Calculated properties

According to DFT-LDA, cubic perovskite BaLiH₃ has a conventional cell volume of 59.32 Å³ and a number of formula units Z of 1. At the r²SCAN+rVV10 level, SnBiSbTe₄ in R3m shows a conventional cell volume (hexagonal axes, Z = 3) of 698.6 Å³. At the r2SCAN meta-GGA level, ZnKP in P6₃/mmc shows a conventional cell volume of 145.2 Å³ and a number of formula units Z of 2. According to vdW-DF-cx, Ba₂S₃ in I4₁md has a conventional cell volume of 553.2 Å³ and a number of atoms in the cell of 20. According to r2SCAN meta-GGA, HfGeO₄ in P4̄m2 has a conventional cell volume (Z = 1) of 62.79 Å³. At the DFT (PBE) level, NaLiC2 in C2 shows a conventional cell volume of 377.7 Å³, a number of formula units Z of 6 and a volume per atom of 15.74 Å³. At the DFT (PBE) level, ordered Ga₀.₇₅Al₀.₂₅N in Pm shows a conventional cell volume of 92.03 Å³ and a number of atoms in the cell of 8. At the r2SCAN meta-GGA level, Sr₃NaSiS₃ in I4̄3m shows a conventional cell volume (Z = 8) of 1720 Å³. According to r2SCAN meta-GGA, Ti2SeS2 in P-1 has a conventional cell volume of 186.7 Å³ and a number of atoms in the cell of 10. At the r2SCAN meta-GGA level, La3Sn in Pm-3m shows a conventional cell volume (Z = 1) of 128.6 Å³ and a volume per atom of 32.16 Å³. According to r²SCAN+rVV10, TaHf₂O₆Br in Cmcm has a conventional cell volume of 620.4 Å³ and a number of atoms in the cell of 40. According to r2SCAN meta-GGA, Ti₃N₄ in Fd3̄m has a conventional cell volume of 607.6 Å³ and a number of atoms in the cell of 56.